First-principles data

1. Pb2CdSe2Te [P-3m1]: PET-MAD-S 1.6 (machine-learned potential) formation energy per atom -0.60 eV per atom
2. HgVF6 (mercury vanadium fluoride) [No. 148]: r2SCAN formation energy per atom -2.56 eV per atom
3. NiIr3Ga4 intermetallic [No. 139]: r2SCAN formation energy per atom -0.41 eV per atom
4. ZrTi15Sn8O48 (zirconium titanium tin oxide) [No. 5]: r2SCANh formation energy per atom -2.82 eV per atom
5. TiSHCl [No. 160]: HSE06+D3(BJ) formation energy per atom -1.27 eV per atom
6. BiAuOSe [No. 67]: r2SCAN formation energy per atom -0.66 eV per atom
7. NaLiIrCl6 (sodium lithium iridium chloride) [No. 163]: r2SCAN formation energy per atom -1.27 eV per atom
8. AlSiO3 [No. 162]: r2SCAN formation energy per atom -2.94 eV per atom